First-principles data

Q: What does PET-OMAD-S (machine-learned potential) give for trigonal K4SeS3 (#156)?
A: The volume of the unit cell is 240.1 Å³ and the number of formula units Z is 1.

Q: What does r2SCAN+rVV10 give for rhombohedral Tl4YAc3S8 (#166)?
A: The volume of the unit cell (hexagonal axes, 48 atoms) is 1420 Å³.